Compound  Space group  Method  ΔE_hull [meV per atom]  Cohesive energy [eV atom⁻¹]  Electronic density of states at the Fermi level N(E_F) [per eV per atom]  γ_bare [mJ/(mol K²)]  Calculated density [g/cm³]  Formation energy per atom including spin-orbit coupling [eV atom⁻¹]
Hf3Al4C6  R-3m  r2SCAN meta-GGA  20  6.70  0.14  4.2  7.68  -0.613